DFT results

With DFT (r2SCAN), we obtain for Ta₂Nb₅Mo (I4/mmm) an energy above hull of 28 meV/atom, a cohesive energy of 6.74 eV/atom, a states at Fermi level of 1.21 per eV per atom, an unenhanced Sommerfeld coefficient of 22.72 mJ/(mol K²), a density of 10.84 g/cm³ and a formation energy with spin-orbit coupling of -0.033 eV/atom.
With PBEsol+DMFT, we obtain for V₂Te₃ (R3̄) (remark: not the ground state) an electronic heat capacity coefficient γ of 86.90 mJ/(mol K²).
With PBEsol+DMFT, we obtain for BaCaRh4In2 (P2/m) (+1.2% biaxial strain in the (001) plane) an electronic heat capacity coefficient γ of 18.920 mJ/(mol K²).
With DFT (r2SCAN), we obtain for CoPd₂Au (R3̄m) an energy above hull of 78 meV/atom, a cohesive energy of 4.07 eV/atom, a states at Fermi level of 0.81 per eV per atom, an unenhanced Sommerfeld coefficient of 7.64 mJ/(mol K²), a density of 13.14 g/cm³ and a formation energy with spin-orbit coupling of 0.010 eV/atom.
With DFT (r2SCAN), we obtain for CaMgAu (P4/nmm) an energy above hull of 26 meV/atom, a cohesive energy of 3.06 eV/atom, a states at Fermi level of 0.55 per eV per atom, an unenhanced Sommerfeld coefficient of 3.90 mJ/(mol K²), a density of 6.04 g/cm³ and a formation energy with spin-orbit coupling of -0.675 eV/atom.
With DFT (r2SCAN), we obtain for Mg2InAl (P4/mmm) an energy above hull of 45 meV/atom, a cohesive energy of 2.40 eV/atom, a states at Fermi level of 0.36 per eV per atom, an unenhanced Sommerfeld coefficient of 3.40 mJ/(mol K²) and a density of 3.80 g/cm³.
With DFT (r2SCAN), we obtain for La₂Pd₆P₃ (P6̄2m) an energy above hull of 25 meV/atom, a cohesive energy of 4.88 eV/atom, a states at Fermi level of 0.37 per eV per atom, an unenhanced Sommerfeld coefficient of 9.6 mJ/(mol K²) and a density of 8.39 g/cm³.
With PBEsol+DMFT, we obtain for CsFe₂Se₃ (Cmcm) an electronic heat capacity coefficient γ of 18.162 mJ/(mol K²).